compound	theory	remark	result
cubic Co2MnSi(111) deposited on rhombohedral CdCl2(0001)	r2SCAN+rVV10	this method failed a lab check: work of separation	ideal work of separation 0.510 J/m2
cubic Li(110) deposited on cubic Fe(110)	r2SCAN+rVV10	-	ideal work of separation 2.21 J/m2; shortest interatomic distance across the interface 2.51 Å; contact potential across the interface -1.77 eV
cubic Cr3Si(110) deposited on cubic GaAs(110)	r2SCAN+rVV10	this method failed a lab check: work of separation	ideal work of separation 3.35 J/m2
orthorhombic TlF(100) deposited on cubic Cs2PbCl6(100)	r2SCAN+rVV10	-	ideal work of separation 0.17 J/m2; shortest interatomic distance across the interface 3.36 Å; interfacial dipole energy 0.18 eV
hexagonal BN(0001) deposited on trigonal SrMg2Bi2(10-11)	r2SCAN+rVV10	-	ideal work of separation 0.297 J/m2; shortest interatomic distance across the interface 2.92 Å; interfacial dipole energy -0.731 eV
trigonal BaMg2Bi2(0001) deposited on monoclinic Ta2O5(100)	r2SCAN+rVV10	-	ideal work of separation 0.76 J/m2; shortest interatomic distance across the interface 2.04 Å
P42/mnm CoGa3(100) on P63/mmc Ta4AlC3(0001)	r2SCAN+rVV10	-	ideal work of separation 3.67 J/m2; shortest interatomic distance across the interface 2.50 Å; contact potential across the interface -0.423 eV
tetragonal zirconia-type ZrO2(101) covered by Au(001)	r2SCAN+rVV10	this method failed a lab check: a work of adhesion's change between two substrates	ideal work of separation 0.80 J/m2; metal–substrate work of adhesion Wa (not exceeding 2σ_metal) 0.80 J/m2; contact angle 115 deg
P63/mcm Sc5Si3(0001) on P63/mmc Ru(0001)	r2SCAN+rVV10	-	ideal work of separation 4.16 J/m2; shortest interatomic distance across the interface 2.37 Å; contact potential across the interface -0.902 eV
Ni(111) on Ta2O5(111) (B-type pentoxide structure)	r2SCAN+rVV10	this method failed a lab check: a work of adhesion's change between two substrates	ideal work of separation 1.31 J/m2; metal–substrate work of adhesion Wa (not exceeding 2σ_metal) 1.31 J/m2; contact angle 118 deg
hexagonal Tc(10-10) deposited on hexagonal LaCu2(10-11)	r2SCAN+rVV10	-	ideal work of separation 3.26 J/m2; shortest interatomic distance across the interface 2.48 Å; contact potential across the interface 1.40 eV
N-ended Ta2N(0001) covered by Mo(110)	r2SCAN+rVV10	-	ideal work of separation 4.08 J/m2; metal–substrate work of adhesion Wa (not exceeding 2σ_metal) 4.08 J/m2; contact angle 78 deg; interfacial spacing d 1.31 Å
trigonal Rb2PtC2(10-10) deposited on trigonal CaSb2O6(10-12)	r2SCAN+rVV10	-	ideal work of separation 0.85 J/m2; shortest interatomic distance across the interface 2.60 Å; interfacial dipole energy -3.60 eV
Pt(001) on Hf-ended SrHfO3(101) (orthorhombic perovskite structure)	r2SCAN+rVV10	this method failed a lab check: a work of adhesion's change between two substrates	ideal work of separation 1.84 J/m2; metal–substrate work of adhesion Wa (not exceeding 2σ_metal) 1.84 J/m2; contact angle 105 deg
trigonal MgCl2(0001) deposited on rhombohedral Ge4As2Te7(0001), lattice match 2	r2SCAN+rVV10	-	ideal work of separation 0.180 J/m2; shortest interatomic distance across the interface 3.71 Å; interfacial dipole energy -0.0865 eV
Fm-3m PbSe(111) on P-3c1 Mg4Nb2O9(0001)	r2SCAN+rVV10	-	ideal work of separation 0.779 J/m2; shortest interatomic distance across the interface 2.59 Å; interfacial dipole energy 0.732 eV